{"compound": "SrCaZr3O8", "space_group": "Cm", "method": "DFT (r2SCAN)", "conventional cell volume (26 atoms) [Å³]": 385.8}
{"compound": "CaBePH", "space_group": "P3m1", "method": "DFT-PBEsol", "volume of the unit cell (Z = 1) [Å³]": 52.20, "volume per atom [Å³]": 13.05}
{"compound": "Cd4Si2O7F2", "space_group": "P2_1/c", "method": "hybrid DFT (HSE06)", "cell volume [Å³]": 792.6, "number of formula units Z": 4}
{"compound": "NaLu2F7", "space_group": "Cmm2", "method": "DFT (r2SCAN)", "unit cell volume (20 atoms) [Å³]": 332.6}